Q: What does LDA give for L12 InAg3?
A: The unit-cell volume (Z = 1) is 69.46 Å³.

Q: What does r2SCAN give for NbCrBa2S6 (C2/m)?
A: The unit-cell volume (40 atoms) is 923.2 Å³.

Q: What does PBEsol give for Sr3NBi (Pm-3m)?
A: The unit-cell volume is 139.0 Å³ and the number of formula units Z is 1.

Q: What does MACE-MPA-0+D3(BJ) (machine-learned potential) give for α-quartz germanium dioxide (P3221)?
A: The unit-cell volume (Z = 3) is 123.9 Å³.